DFT results

| Crystal | Symmetry | Method | Result |
|---|---|---|---|
| C<sub>26</sub>H<sub>22</sub>Br<sub>2</sub>N<sub>2</sub>O<sub>4</sub> | P-1 | r2SCAN+rVV10 | quadrupole coupling size (Br) 546 MHz; highest NQR line (Br) 273 MHz |
| KSc(SeO<sub>4</sub>)<sub>2</sub> | C2/m | r²SCAN | quadrupole coupling size (Sc) 6.93 MHz; highest NQR line (Sc) 1.42 MHz; field gradient Vzz (Se) -6.13 ×10²¹ V/m²; field gradient's asymmetry (Se) 0.25 |
| Sr<sub>2</sub>CaSn<sub>9</sub> | P4/mmm | r²SCAN | quadrupole coupling size (Ca) 0.273 MHz; highest NQR line (Ca) 0.058 MHz |
| LiSr<sub>3</sub>MoO<sub>6</sub> | C2/c | r2SCAN+U | quadrupole coupling size (Mo) 3.25 MHz; highest NQR line (Mo) 0.961 MHz |
| Mg3VBr8 | R-3m | r2SCAN+U+rVV10 | quadrupole coupling size (V) 0.068 MHz; highest NQR line (V) 0.015 MHz |
| BaCr2Nb2O11 | C2 | r2SCAN+U | quadrupole coupling size (Cr) 27.7 MHz; highest NQR line (Cr) 15.2 MHz; field gradient Vzz (Nb) 2.78 ×10²¹ V/m²; field gradient's asymmetry (Nb) 0.87; quadrupole coupling size (Nb) 21.5 MHz; highest NQR line (Nb) 3.35 MHz |
| Pt2Ga2Bi | I4/mmm | r²SCAN | quadrupole coupling size (Bi) 51.9 MHz; highest NQR line (Bi) 8.65 MHz |
| PdCu<sub>6</sub>Zn<sub>2</sub> | Immm | r²SCAN | quadrupole coupling size (Zn) 3.21 MHz; highest NQR line (Zn) 0.868 MHz |